Simulation summary

Q: What does PBEsol give for HfZrO4 (P21)?
A: The low-frequency dielectric constant is 18.9.
Measurements on Hf0.5Zr0.5O2 (alloy) find a static permittivity of 61 (10 nm film, 1 kHz, zero bias, oxygen-deficient (0.1 s ozone dose), mixed orthorhombic/tetragonal, small-signal capacitance).

Task: estimate the r2SCAN result for KCuHfS3 (Cmcm).
Answer: low-frequency dielectric constant 27.4

Q: What does PBE give for In2AlGaO6 (R3) (-2% biaxial strain in the (0001) plane)?
A: The low-frequency dielectric constant is 13.7.

Q: What does r2SCAN give for Bi1 Na1 Sn2 Te4 (C2/m)?
A: The low-frequency dielectric constant is 239.5.